Simulation summary

formula, space group, method, ΔE(VB1–VB2) [eV]
cubic NaCs₂SbCl₆, -, r2SCAN+rVV10, 1.23
Ba2Cu2ThS5, C2/m, r2SCAN meta-GGA, 0.01
C3H7NO4, Pna21, r2SCAN+rVV10, 0.00
ZnSr₂TeO₆, No. 12, r2SCAN meta-GGA, 0.03
RhSmBa₃O₆, No. 167, r2SCAN meta-GGA, 0.00
layered perovskite MgK₂F₄, -, r2SCAN meta-GGA, 0.00
Sr₂PI, No. 166, r2SCAN+rVV10, 0.00
Ra₃As₂S₈, No. 164, r2SCAN+rVV10, 0.14
OsHgAc₂O₈, No. 12, r2SCAN meta-GGA, 0.06
C₁₄H₁₈Cl₂N₂, No. 5, r2SCAN+rVV10, 0.18
ZnLi₂Cs₂F₆, No. 166, r2SCAN meta-GGA, 0.00
MgSrRb₂Br₆, No. 14, r2SCAN+rVV10, 0.00
Ba₆N₃ClF₂, No. 164, r2SCAN+rVV10, 0.02
PbGeO₃, No. 148, r2SCAN meta-GGA, 0.17
monoclinic HfO₂, -, r2SCAN meta-GGA, 0.14
Ba₂TeS, No. 194, r2SCAN+rVV10, 0.00
CuLa₃SiS₇, No. 173, r2SCAN meta-GGA, 0.00
C₁₄H₉Cl₂N₃O₃S, No. 2, r2SCAN+rVV10, 0.02
KAg2RhF6, R-3, r2SCAN meta-GGA, 0.00
Rb6Pd3Br4Cl8, Amm2, r2SCAN+rVV10, 0.11
SnSc₂Tl₂S₆, No. 12, r2SCAN+rVV10, 0.61
Zn₂GeS₄, No. 121, r2SCAN meta-GGA, 0.03
CoLaTeO₆, No. 149, r2SCAN+U, 0.08
C₄H₄AgF₄N₂NbO, No. 64, r2SCAN+rVV10, 0.00
GaScO₃, No. 62, r2SCAN meta-GGA, 0.00
Ra2LuBiO6, Fm-3m, r2SCAN meta-GGA, 0.00
C₉H₁₃Ga, No. 2, r2SCAN+rVV10, 0.18
C₁₇H₁₅N₃, No. 2, r2SCAN+rVV10, 0.05
Zn₂Ba₂B₆O₁₃, No. 2, r2SCAN meta-GGA, 0.06
In₂CuLiS₄, No. 82, r2SCAN meta-GGA, 0.00
Ca6P2NCl3, C2/m, r2SCAN meta-GGA, 0.03
LuLaO₃, No. 148, r2SCAN meta-GGA, 0.16